C₁₂H₈BrClN₂O₄ (space group P1̄) | r2SCAN+rVV10 | Vzz(Br) 74.2 ×10²¹ V/m² | bromine electric field gradient (EFG) asymmetry parameter 0.14 | Br quadrupolar coupling magnitude 554 MHz | maximum bromine nuclear quadrupole resonance (NQR) frequency 278 MHz | Vzz(Cl) 36.9 ×10²¹ V/m² | chlorine electric field gradient (EFG) asymmetry parameter 0.20
La5Co2Zn2 (space group Cmce) | r2SCAN | Vzz(Co) -8.53 ×10²¹ V/m² | cobalt electric field gradient (EFG) asymmetry parameter 0.56 | Co quadrupolar coupling magnitude 86.7 MHz | maximum cobalt nuclear quadrupole resonance (NQR) frequency 18.0 MHz | Vzz(Zn) 3.40 ×10²¹ V/m² | zinc electric field gradient (EFG) asymmetry parameter 0.20
Zr4O (space group Cmce) | r2SCAN | Vzz(O) 0.58 ×10²¹ V/m² | oxygen electric field gradient (EFG) asymmetry parameter 0.89 | O quadrupolar coupling magnitude 0.361 MHz | maximum oxygen nuclear quadrupole resonance (NQR) frequency 0.097 MHz
LiBeP (space group P4/nmm) | r2SCAN | Vzz(Li) -0.016 ×10²¹ V/m² | lithium electric field gradient (EFG) asymmetry parameter 0.00 | Li quadrupolar coupling magnitude 0.016 MHz | maximum lithium nuclear quadrupole resonance (NQR) frequency 0.008 MHz | Vzz(Be) -0.048 ×10²¹ V/m² | beryllium electric field gradient (EFG) asymmetry parameter 0.00